Calculated properties

C4H16B2N2 [P-1] by r2SCAN+rVV10 -> effective mass of holes in a direction inclined at 9° to [011] 0.73 m₀, effective mass of holes in a direction inclined at 5° to [01−1] 1.6 m₀, m* of holes at 3° from the normal to (100) 3.4 m₀
V2MnTl3F9 [P-3m1] by r2SCAN+U -> n-type DOS effective mass 0.75 m₀, effective density of states in the conduction band at 300 K 1.6e+19 per cm³, gap to the next-higher conduction band in the same spin channel 1.07 eV, energy of the opposite-spin conduction band minimum above the CBM 0.04 eV, density of states effective mass of holes 49 m₀, valence band effective density of states N_v at 300 K 8.6e+21 per cm³
Sn3In2Ba [C2/m] by r2SCAN -> ρλ along the worst axis 27.8 ×10⁻¹⁶ Ω m²
In2O3 (100) covered by NiSi (001) by r2SCAN+rVV10 -> shortest interatomic distance across the interface 1.62 Å
Zn4CdTe5 [P3m1], +2% biaxial strain in the (0001) plane by PET-OMat-S (machine-learned potential) -> ΔE vs. the undeformed cell 6.441 meV atom⁻¹, mean in-plane normal stress in the tension-positive convention 1.607 GPa
α-quartz SiO2 [P3221], N on O's site next to interstitial Li by HSE06 (remark: the host may rearrange around N_O–Li_i(-2); some electrons of N_O–Li_i(-2) may be the host's own; shallow levels aren't counted) -> lowest charge at which the defect is stable -2 e
C30H20Cd3N14S12 [P-1] by r2SCAN+rVV10 -> B/G ratio 2.16, longitudinal wave speed c_L 3.31 km/s, transverse sound velocity 1.77 km/s, mean sound velocity v_m 1.98 km/s, Θ_D 247 K, κ_L,min 0.67 W/mK
PtNiFe7Ta3 [P3m1] by r2SCAN -> net spin moment 0.0 Bohr magnetons per atom
ZnO, magnesium–vacancy complex (Mg_Zn–V_Zn) by r2SCAN -> E_bind (Mg_Zn (q = 0) + V_Zn (q = +1) -> (Mg_Zn-V_Zn) (q = +1), > 0 is attractive) -0.04 eV, E_bind (Mg_Zn (q = 0) + V_Zn (q = 0) -> (Mg_Zn-V_Zn) (q = 0), > 0 is attractive) -0.03 eV, E_bind (Mg_Zn (q = 0) + V_Zn (q = -1) -> (Mg_Zn-V_Zn) (q = -1), > 0 is attractive) -0.02 eV, E_bind (Mg_Zn (q = 0) + V_Zn (q = -2) -> (Mg_Zn-V_Zn) (q = -2), > 0 is attractive) 0.00 eV
NbMnPd6 [P4/mmm] by r2SCAN -> volume 15 A^3/atom
FeCu3Tl2Te4 [C222] by r2SCAN+rVV10 shifted to the HSE06 gap -> refractive index n_a at 589 nm 3.05, real part of the refractive index for E ∥ b at 589 nm 3.53, refractive index along the c axis at 589 nm 2.75
NiAlIrO6 [P-31c] by r2SCAN+U -> net spin moment 0.0 Bohr magnetons per atom
C20H22F4O6S2 [C2] by r2SCAN+rVV10 -> volume 10 A^3/atom
Li2TeBr4I2 [I4/m] by PBEsol -> volume 35 A^3/atom
La2MgMnO6 [R-3] by r2SCAN+U -> magnitude of e²qQ/h at the Mg site 1.35 MHz, highest-frequency Mg NQR line 0.406 MHz, main component V_zz of the EFG tensor at Mn 0.29 ×10²¹ V/m², η of the EFG at Mn 0.06, magnitude of e²qQ/h at the Mn site 2.32 MHz, highest-frequency Mn NQR line 0.697 MHz
VZrKF7 [Pnna] by r2SCAN+U -> minimum zirconium–fluorine bond distance d_min 2.00 Å, minimum vanadium–fluorine bond distance d_min 2.08 Å, minimum potassium–fluorine bond distance d_min 2.69 Å
CuAlS2 (103) covered by CuInS2 (103) by r2SCAN+rVV10 -> work of separation 1.94 J/m2, shortest interatomic distance across the interface 2.25 Å, interface dipole barrier -0.58 eV
Sn3Au4Sr2Ge [P-4m2] by r2SCAN -> volumetric mass density 9.48 g/cc
La8As4Se3S [R-3m] by r2SCAN -> resistivity ρ at 300 K 21 μΩ cm
VMgLa2O6 [P21/c] by r2SCAN+U -> convex hull distance ΔE_hull 0.0 meV atom⁻¹, volumetric mass density 6.21 g/cc
pyrite-type SiN2, (210) facet, terminated by half a plane of N, with half a plane of Si, half a plane of N, half a plane of N, half a plane of Si, half a plane of N and N beneath, from the bulk band edges by r2SCAN -> surface IP 6.6 eV
GeSb4S7 [P21/m], sulfur interstitial, in the growth that favours it most by r2SCAN+rVV10 with HSE06 band edges (remark: further charges may be stable) -> E_f(q = +2, E_F = E_VBM) 0.50 eV, E_f(q = +1, E_F = E_VBM) 1.09 eV, E_f(q = 0, E_F = E_VBM) 1.52 eV, E_f(q = -1, E_F = E_VBM) 2.92 eV, E_f(q = -2, E_F = E_VBM) 3.42 eV
ThB4O8 [C2/c] by r2SCAN -> volume 9 A^3/atom
Rh2NbTa [P4/mmm] by r2SCAN -> ρλ along the worst axis 6.37 ×10⁻¹⁶ Ω m²